HSE predicts that Mg2Ge3O8 in C2/m, No. 12 has a magnetic moment per formula unit of 0.00 μB.

r²SCAN+U gives Ba4Au2O7 in P21/c a magnetic moment per formula unit of 0.00 μB.

r²SCAN gives La7Ge3 in P63mc, No. 186 a magnetic moment per formula unit of 0.00 μB.

r²SCAN predicts that SrAgFeO3 in P2/m, No. 10 (remark: another spin order may be lower) has a magnetic moment per formula unit of 2.99 μB.

r²SCAN+rVV10 predicts that AcOI2 in C2/m has a magnetic moment per formula unit of 0.00 μB.

GGA-PBEsol predicts that Fe2Ni in P-3m1, No. 164 has a magnetic moment per formula unit of 5.65 μB.

optB86b-vdW gives USn in I41/amd (remark: another spin order may be lower) a magnetic moment per formula unit of 2.45 μB.

r²SCAN predicts that CePtIn2 in Cmcm, No. 63 (remark: doubtful: the cell isn't fully relaxed; other calculations of this phase find no net moment) has a magnetic moment per formula unit of 1.24 μB.